Simulation summary

| Formula | Symmetry | Case | Theory | Remark | Result |
|---|---|---|---|---|---|
| YAuSnS3 | Pnma | - | r²SCAN | - | mean Bader atomic volume of yttrium 14.6 Å3; mean Bader atomic volume of gold 26.0 Å3; mean Bader atomic volume of tin 21.9 Å3; mean Bader atomic volume of sulfur 27.4 Å3 |
| FeTa2O6 | P42/mnm | at 300 K | r2SCAN+U | - | phononic part of the thermal conductivity for heat flow along the crystallographic a axis 6.9 W m-1 K-1; b-axis lattice thermal conductivity 6.9 W m-1 K-1; c-axis lattice thermal conductivity 5.9 W m-1 K-1 |
| NbMnCo | Imma | - | r²SCAN | - | magnitude of the Mn quadrupole coupling constant 14.0 MHz; highest nuclear quadrupole resonance frequency of manganese 3.96 MHz; zz component of the Co electric-field-gradient tensor in its principal axis system 1.03 ×10²¹ V/m²; η of the EFG at Co 0.34; magnitude of the Co quadrupole coupling constant 10.5 MHz; highest nuclear quadrupole resonance frequency of cobalt 2.22 MHz |
| BiIn<sub>2</sub>Mg<sub>3</sub>O<sub>12</sub>PbTl | R3, No. 146 | - | r²SCAN | - | magnetization M 0.00 μB per atom |
| Pt<sub>2</sub>RhTi<sub>3</sub> | P4/mmm, No. 123 | - | WC | - | volume per atom 14.9 Å3/atom |
| Se<sub>6</sub>Sn<sub>2</sub>Ti | C2/m, No. 12 | - | r2SCAN+D3(BJ) | without LO-TO splitting | maximum zone-center phonon frequency (no LO-TO splitting) 271 1/cm |
| CsPbVS4 | P21/m | - | r2SCAN+rVV10 | - | ΔH<sub>f</sub> -1.07 eV per atom |
| In<sub>2</sub>Mg<sub>3</sub>Ni<sub>4</sub> | P-3m1, No. 164 | - | r²SCAN | - | zz component of the In electric-field-gradient tensor in its principal axis system 2.48 ×10²¹ V/m²; η of the EFG at In 0.00; magnitude of the In quadrupole coupling constant 46.3 MHz; highest nuclear quadrupole resonance frequency of indium 7.72 MHz |
| F<sub>6</sub>K<sub>2</sub>NaTl (100) | Fm-3m, No. 225 | terminated by a half layer of K<sub>2</sub>F<sub>2</sub> over NaTlF<sub>4</sub>, from the bulk band edges | HSE | - | CBM depth below vacuum 2.54 eV |
| KMnW2O8 | C2/m, monoclinic | - | r2SCAN+U | - | nearest-neighbour W–O distance 1.74 Å; nearest-neighbour Mn–O distance 1.91 Å; nearest-neighbour K–O distance 2.81 Å |
| CaCuIr | Imma, No. 74 | - | r²SCAN | - | incompressibility 122 GPa |
| CoTeS | P3m1 | sheet, 4 layers | rVV10 | doubtful | electron work function 4.65 eV |
| ordered HfS<sub>0.5</sub>Te<sub>1.5</sub> | P-3m1, No. 164 | - | SOGGA | doubtful: it includes the strain energy of another functional's geometry | ΔH<sub>f</sub> -0.96 eV per atom |
| BiPSc<sub>2</sub> | P6<sub>3</sub>/mmc, No. 194 | external pressure of 2 GPa | DFT-LDA | - | near-Fermi-level density of states (DOS, window half-width ≈ 0.2 eV) 0.545 states/eV per atom |
| Ge<sub>2</sub>Hf<sub>2</sub>NbTa | Immm, No. 71 | - | HSE | - | Debye temperature from elastic constants 322.7 K |
| Al4SiO7 | Pmn21 | - | r²SCAN | - | magnetization M 0.00 μB per atom |